Calculated properties

At the optB88-vdW level, V7Mo2 (C2/m) shows a unit cell volume (Z = 2) of 250.9 Å³ and a volume per atom of 13.94 Å³. At the PET-MAD-S 1.6 (machine-learned potential) level, GaAlPBi (Pmm2) shows a cell volume V of 103.0 Å³ and a number of atoms in the cell of 4. According to r2SCAN, Au6Zn2In (C2/m) has a unit-cell volume of 344.5 Å³ and a number of formula units Z of 2. According to PET-OMat-S (machine-learned potential), Sn4SeS3 (Pm-3m) has a unit cell volume of 205.7 Å³ and a number of formula units Z of 1. At the MACE-MPA-0 (machine-learned potential) level, TlI (Fm-3m) shows a unit-cell volume (8 atoms) of 364.2 Å³. According to PBE+D3, Mg3ZnO4 (Pmmm) has a volume of the unit cell of 76.07 Å³ and a number of formula units Z of 1. According to r2SCAN+SOC, Li2AgBi (F-43m) has a unit cell volume (Z = 4) of 314.3 Å³ and a volume per atom of 19.64 Å³. According to PBE+D3(BJ), SnSb2P2I2 (R3m) has a volume of the unit cell (hexagonal axes) of 564.1 Å³ and a number of atoms in the cell of 21. According to HSE06, K2BaO2 (I-42d) has a unit-cell volume of 462.4 Å³, a number of formula units Z of 4 and a volume per atom of 23.12 Å³. According to r2SCAN, HfGeSn4N8 (Pm) has a unit cell volume of 223.0 Å³, a number of atoms in the cell of 14 and a volume per atom of 15.93 Å³. At the PBEsol level, InRhCu10 (Cm) shows a unit cell volume of 294.2 Å³, a number of formula units Z of 2 and a volume per atom of 12.26 Å³. At the PET-OMat-S (machine-learned potential) level, TaFeCoPb (F-43m) shows a unit cell volume (Z = 4) of 244.9 Å³ and a volume per atom of 15.31 Å³.